Simulation summary

Formula	Symmetry	Method	Result
Cl<sub>3</sub>Eu<sub>2</sub>O	C2/m	DFT-r2SCAN	site moments (O) -0.09 μB
LiNa<sub>3</sub>S<sub>6</sub>U<sub>2</sub>	C2/m	DFT-r2SCAN	site moments (U) 1.93 μB
spinel MnSe<sub>4</sub>Yb<sub>2</sub>	-	r2SCAN+rVV10	site moments (Mn) 4.22 μB
GdNi<sub>5</sub>	P6/mmm	DFT-r2SCAN	site moments (Gd) 7.09 μB
Br<sub>6</sub>KMgPu	P-31c	r2SCAN+U	site moments (Pu) 4.81 μB
Ag<sub>6</sub>F<sub>12</sub>Pt	R-3	DFT-r2SCAN	site moments (Ag) 0.21 μB
Br<sub>4</sub>CeGdH<sub>2</sub>	P-6m2	r2SCAN+rVV10	site moments (Ce) -0.92 μB; site moments (Gd) 6.87 μB
PdSbO4	I41md	DFT-r2SCAN	site moments (Pd) 0.66 μB
CuCoCrO4	P4122	r2SCAN+U	site moments (Cu) -0.65 μB; site moments (Co) 0.03 μB; site moments (Cr) 2.39 μB
AgPd<sub>2</sub>Pt<sub>9</sub>	P4/mmm	DFT-r2SCAN	site moments (Pd) 0.21 μB
CaF<sub>6</sub>Pu	R-3m	r2SCAN+U	site moments (Pu) 3.51 μB
CrGaMnW	F-43m	DFT-r2SCAN	site moments (W) -0.55 μB; site moments (Cr) 1.50 μB; site moments (Mn) 1.19 μB; site moments (Ga) -0.03 μB